Within HSE06 with spin–orbit coupling, InAsTe3 (P21/m, No. 11) is found to have an intrinsic thermopower at 300 K of -49 μV K⁻¹, an intrinsic thermopower at 600 K of -59 μV K⁻¹ and an intrinsic thermopower at 900 K of -90 μV K⁻¹.

LiRh2Si2 (P4/mbm, No. 127) was studied in HSE06 with spin–orbit coupling, where its a-axis Seebeck coefficient αa (undoped, T = 300 K) equals 1 μV K⁻¹, its a-axis Seebeck coefficient αa (undoped, T = 600 K) equals 2 μV K⁻¹, its a-axis Seebeck coefficient αa (undoped, T = 900 K) equals 2 μV K⁻¹, its intrinsic Scc(300 K) equals 1 μV K⁻¹, its intrinsic Scc(600 K) equals 2 μV K⁻¹ and its intrinsic Scc(900 K) equals 3 μV K⁻¹.

Within r2SCAN with spin–orbit coupling, Ba2Ca2Sb2S (I4/mmm) (remark: The undoped crystal's own electrons and holes change the coefficient by 10 μV/K or more up to 10¹⁸ per cm³ at 900 K, and the second set's often at heavier doping and lower temperature too. Those values hang on the gap, and on giving electrons and holes the same relaxation time. r2SCAN usually makes a gap too narrow. HSE06 gives these bands a gap of 0.88 eV) is found to have an a-axis Seebeck coefficient αa (undoped, T = 600 K) of -157 μV K⁻¹, an a-axis Seebeck coefficient αa (undoped, T = 900 K) of -148 μV K⁻¹ and an intrinsic Scc(900 K) of 191 μV K⁻¹.

Within r2SCAN with spin–orbit coupling, cubic rubidium hexaiodostannate (remark: The undoped crystal's own electrons and holes change the coefficient by 10 μV/K or more up to 10¹⁹ per cm³ at 300 K, up to 10²⁰ at 600 K and up to 10²⁰ at 900 K, and the second set's often at heavier doping and lower temperature too. Those values, of which some even have their sign reversed, hang on the gap, and on giving electrons and holes the same relaxation time. r2SCAN usually makes a gap too narrow. HSE06 gives these bands a gap of 0.56 eV) is found to have an intrinsic thermopower at 300 K of -132 μV K⁻¹, an intrinsic thermopower at 600 K of -83 μV K⁻¹ and an intrinsic thermopower at 900 K of -73 μV K⁻¹.

4H-tin diselenide (P63mc, No. 186) was studied in HSE06 with spin–orbit coupling, where its intrinsic thermopower at 600 K equals -573 μV K⁻¹ and its intrinsic thermopower at 900 K equals -431 μV K⁻¹.

Within r2SCAN with spin–orbit coupling, CuAu-type copper indium telluride (remark: The undoped crystal's own electrons and holes change the coefficient by 10 μV/K or more up to 10¹⁸ per cm³ at 300 K, up to 10¹⁹ at 600 K and up to 10²⁰ at 900 K, and the second set's often at heavier doping and lower temperature too. Those values, of which some even have their sign reversed, hang on the gap, and on giving electrons and holes the same relaxation time. r2SCAN usually makes a gap too narrow. HSE06 gives these bands a gap of 0.63 eV) is found to have an a-axis Seebeck coefficient αa (undoped, T = 300 K) of -262 μV K⁻¹, an a-axis Seebeck coefficient αa (undoped, T = 600 K) of -157 μV K⁻¹, an a-axis Seebeck coefficient αa (undoped, T = 900 K) of -122 μV K⁻¹, an intrinsic Scc(300 K) of -239 μV K⁻¹, an intrinsic Scc(600 K) of -134 μV K⁻¹ and an intrinsic Scc(900 K) of -103 μV K⁻¹.

Within HSE06 with spin–orbit coupling, ScPtP (Pnma) is found to have an a-axis Seebeck coefficient αa (undoped, T = 300 K) of -23 μV K⁻¹, an a-axis Seebeck coefficient αa (undoped, T = 600 K) of -45 μV K⁻¹, an a-axis Seebeck coefficient αa (undoped, T = 900 K) of -56 μV K⁻¹, an undoped b-axis Seebeck coefficient at 300 K of 2 μV K⁻¹, an undoped b-axis Seebeck coefficient at 600 K of -2 μV K⁻¹ and an undoped b-axis Seebeck coefficient at 900 K of -8 μV K⁻¹.

Within r2SCAN with spin–orbit coupling, Sr3In5 (Cmcm, No. 63) (remark: The undoped crystal's own electrons and holes change the coefficient by 10 μV/K or more up to 10²¹ per cm³ at 300 K, up to 10²¹ at 600 K and up to 10²¹ at 900 K, and the second set's often at heavier doping and lower temperature too. Those values hang on the overlap, and on giving electrons and holes the same relaxation time. r2SCAN can close a real gap. HSE06 gives these bands no gap) is found to have an intrinsic thermopower at 300 K of 6 μV K⁻¹, an intrinsic thermopower at 600 K of 13 μV K⁻¹ and an intrinsic thermopower at 900 K of 21 μV K⁻¹.

Within r2SCAN with spin–orbit coupling, CdZn3Se4 (P-43m, No. 215) is found to have an intrinsic thermopower at 900 K of -582 μV K⁻¹.

Within r2SCAN with spin–orbit coupling, Hf3Ni4Sb4 (I-42m, No. 121) (remark: The undoped crystal's own electrons and holes change the coefficient by 10 μV/K or more up to 10¹⁸ per cm³ at 600 K and up to 10¹⁹ at 900 K, and the second set's often at heavier doping and lower temperature too. Those values, of which some even have their sign reversed, hang on the gap, and on giving electrons and holes the same relaxation time. HSE06 gives these bands a gap of 0.84 eV) is found to have an intrinsic thermopower at 600 K of -72 μV K⁻¹ and an intrinsic thermopower at 900 K of -112 μV K⁻¹.

BaTeS2 (Imm2, No. 44) was studied in r2SCAN with spin–orbit coupling (remark: The undoped crystal's own electrons and holes change the coefficient by 10 μV/K or more up to 10¹⁸ per cm³ at 900 K, and the second set's often at heavier doping and lower temperature too. Those values hang on the gap, and on giving electrons and holes the same relaxation time. r2SCAN usually makes a gap too narrow. HSE06 gives these bands a gap of 1.64 eV), where its a-axis Seebeck coefficient αa (undoped, T = 600 K) equals 640 μV K⁻¹, its a-axis Seebeck coefficient αa (undoped, T = 900 K) equals 378 μV K⁻¹, its undoped b-axis Seebeck coefficient at 600 K equals 196 μV K⁻¹, its undoped b-axis Seebeck coefficient at 900 K equals 104 μV K⁻¹, its intrinsic Scc(600 K) equals -432 μV K⁻¹ and its intrinsic Scc(900 K) equals -415 μV K⁻¹.

Within r2SCAN with spin–orbit coupling, BaSrGe (Pnma, No. 62) (remark: The undoped crystal's own electrons and holes change the coefficient by 10 μV/K or more up to 10¹⁸ per cm³ at 300 K, up to 10¹⁹ at 600 K and up to 10²⁰ at 900 K, and the second set's often at heavier doping and lower temperature too. Those values, of which some even have their sign reversed, hang on the gap, and on giving electrons and holes the same relaxation time. r2SCAN usually makes a gap too narrow. HSE06 gives these bands a gap of 0.36 eV) is found to have an intrinsic Scc(300 K) of -220 μV K⁻¹, an intrinsic Scc(600 K) of -144 μV K⁻¹ and an intrinsic Scc(900 K) of -132 μV K⁻¹.

Within r2SCAN with spin–orbit coupling, Hg2CdTe2S (Cmc21, No. 36) (remark: The undoped crystal's own electrons and holes change the coefficient by 10 μV/K or more up to 10¹⁸ per cm³ at 300 K, up to 10¹⁹ at 600 K and up to 10²⁰ at 900 K, and the second set's often at heavier doping and lower temperature too. Those values, of which some even have their sign reversed, hang on the gap, and on giving electrons and holes the same relaxation time. r2SCAN usually makes a gap too narrow. HSE06 gives these bands a gap of 0.47 eV) is found to have an a-axis Seebeck coefficient αa (undoped, T = 300 K) of -147 μV K⁻¹, an a-axis Seebeck coefficient αa (undoped, T = 600 K) of -113 μV K⁻¹, an a-axis Seebeck coefficient αa (undoped, T = 900 K) of -105 μV K⁻¹, an undoped b-axis Seebeck coefficient at 300 K of -149 μV K⁻¹, an undoped b-axis Seebeck coefficient at 600 K of -109 μV K⁻¹ and an undoped b-axis Seebeck coefficient at 900 K of -98 μV K⁻¹.

Cd2TeSe (P-4m2, No. 115) was studied in r2SCAN with spin–orbit coupling (remark: The undoped crystal's own electrons and holes change the coefficient by 10 μV/K or more up to 10¹⁸ per cm³ at 900 K, and the second set's often at heavier doping and lower temperature too. Those values hang on the gap, and on giving electrons and holes the same relaxation time. r2SCAN usually makes a gap too narrow. HSE06 gives these bands a gap of 1.11 eV), where its intrinsic thermopower at 600 K equals -479 μV K⁻¹ and its intrinsic thermopower at 900 K equals -318 μV K⁻¹.

Within HSE06 with spin–orbit coupling, SrSn4Te5 (Immm, No. 71) is found to have an intrinsic thermopower at 300 K of 144 μV K⁻¹, an intrinsic thermopower at 600 K of 54 μV K⁻¹ and an intrinsic thermopower at 900 K of 18 μV K⁻¹.

BaZn2Sb2 (Pnma) was studied in r2SCAN with spin–orbit coupling (remark: The undoped crystal's own electrons and holes change the coefficient by 10 μV/K or more up to 10¹⁹ per cm³ at 300 K, up to 10²⁰ at 600 K and up to 10²⁰ at 900 K, and the second set's often at heavier doping and lower temperature too. Those values, of which some even have their sign reversed, hang on the overlap, and on giving electrons and holes the same relaxation time. r2SCAN can close a real gap. HSE06 gives these bands a gap of 0.05 eV), where its intrinsic Scc(300 K) equals 12 μV K⁻¹, its intrinsic Scc(600 K) equals 25 μV K⁻¹ and its intrinsic Scc(900 K) equals 38 μV K⁻¹.

CaZnSbF (P4/nmm, No. 129) was studied in HSE06 with spin–orbit coupling, where its intrinsic thermopower at 600 K equals -192 μV K⁻¹ and its intrinsic thermopower at 900 K equals -98 μV K⁻¹.

Within r2SCAN with spin–orbit coupling, BaAg2GeSeS3 (Cm, No. 8) (remark: The undoped crystal's own electrons and holes change the coefficient by 10 μV/K or more up to 10¹⁸ per cm³ at 900 K, and the second set's often at heavier doping and lower temperature too. Those values hang on the gap, and on giving electrons and holes the same relaxation time. r2SCAN usually makes a gap too narrow. HSE06 gives these bands a gap of 1.44 eV) is found to have an intrinsic thermopower at 600 K of -320 μV K⁻¹ and an intrinsic thermopower at 900 K of -228 μV K⁻¹.

Within HSE06 with spin–orbit coupling, LiIrSn4 (I4/mcm) is found to have an intrinsic thermopower at 300 K of -21 μV K⁻¹, an intrinsic thermopower at 600 K of -19 μV K⁻¹ and an intrinsic thermopower at 900 K of -14 μV K⁻¹.

Li4Pt3Si (R32, No. 155) was studied in r2SCAN with spin–orbit coupling (remark: The undoped crystal's own electrons and holes change the coefficient by 10 μV/K or more up to 10²¹ per cm³ at 300 K, up to 10²¹ at 600 K and up to 10²¹ at 900 K, and the second set's often at heavier doping and lower temperature too. Those values hang on the overlap, and on giving electrons and holes the same relaxation time. HSE06 gives these bands no gap), where its intrinsic thermopower at 300 K equals 0 μV K⁻¹, its intrinsic thermopower at 600 K equals 2 μV K⁻¹ and its intrinsic thermopower at 900 K equals 2 μV K⁻¹.

CuSnSeF (P4/nmm) was studied in HSE06 with spin–orbit coupling, where its intrinsic thermopower at 600 K equals -341 μV K⁻¹ and its intrinsic thermopower at 900 K equals -221 μV K⁻¹.

YCuMgTe3 (P21/m, No. 11) was studied in HSE06 with spin–orbit coupling, where its intrinsic thermopower at 600 K equals -17 μV K⁻¹ and its intrinsic thermopower at 900 K equals -34 μV K⁻¹.

Within r2SCAN with spin–orbit coupling, Bi2Ge2Se5 (P-3m1, No. 164) (remark: The undoped crystal's own electrons and holes change the coefficient by 10 μV/K or more up to 10¹⁹ per cm³ at 600 K and up to 10²⁰ at 900 K, and the second set's often at heavier doping and lower temperature too. Those values hang on the gap, and on giving electrons and holes the same relaxation time. r2SCAN usually makes a gap too narrow. HSE06 gives these bands a gap of 0.39 eV) is found to have an a-axis Seebeck coefficient αa (undoped, T = 300 K) of -72 μV K⁻¹, an a-axis Seebeck coefficient αa (undoped, T = 600 K) of 13 μV K⁻¹, an intrinsic Scc(300 K) of 401 μV K⁻¹, an intrinsic Scc(600 K) of 390 μV K⁻¹ and an intrinsic Scc(900 K) of 333 μV K⁻¹.

Within r2SCAN with spin–orbit coupling, Cd3BeO4 (Pmn21, No. 31) (remark: The undoped crystal's own electrons and holes change the coefficient by 10 μV/K or more up to 10¹⁹ per cm³ at 900 K, and the second set's often at heavier doping and lower temperature too. Those values, of which some even have their sign reversed, hang on the gap, and on giving electrons and holes the same relaxation time. r2SCAN usually makes a gap too narrow. HSE06 gives these bands a gap of 1.84 eV) is found to have an intrinsic thermopower at 600 K of -619 μV K⁻¹ and an intrinsic thermopower at 900 K of -426 μV K⁻¹.